Calculated properties

formula; space group; observed; functional; remark; heat of formation [eV per atom]
YMn6Al6; No. 44; -; r²SCAN; -; -0.3
Rh2Sb; No. 194; -; mBEEF; doubtful: it includes the strain energy of another functional's geometry; -0.2
GdTa3O9; P21/m; -; r²SCAN; -; -3.3
Y3ScCSb2; No. 71; -; r²SCAN; -; -1.0
BaZn2S3; Cc; -; r²SCAN; -; -1.4
InTaO4; Cmmm; -; LDA; doubtful: it includes the strain energy of another functional's geometry; -2.7
HfNbC; No. 31; -; r²SCAN; -; -0.6
stibnite antimony trisulfide; -; formation enthalpy -36 kcal/mol, or -0.312 eV/atom (298 K); rev-vdW-DF2; -; -0.4
Ni6InO8; No. 225; -; GGA-PBEsol; -; -1.0
BaAl2Te2Se2; No. 66; -; r2SCAN+rVV10; -; -1.3
Ga2ReN3; No. 143; -; r²SCAN; -; -0.4
copper hydride; No. 186; formation enthalpy 5.1 kcal/mol (298 K); HSE06; -; 0.1